DFT results

r2SCAN run on Ba2AgSn6 [P-3m1] finished: interband ε2 (0.5 eV) = 89, interband ε2 (0.75 eV) = 37, interband ε2 (1 eV) = 33, interband ε2 (1.25 eV) = 25, interband ε2 (1.5 eV) = 20, interband ε2 (2 eV) = 20